DFT results

When Hf2ZrC3 (103) in Immm, No. 71 is calculated with r2SCAN, the r2SCAN molecular adsorption energy of NH3 is -0.89 eV. We ran r2SCAN on SrNiAl4 (010) in Cmcm, No. 63 and found that its r2SCAN molecular adsorption energy of NH3 is -0.80 eV.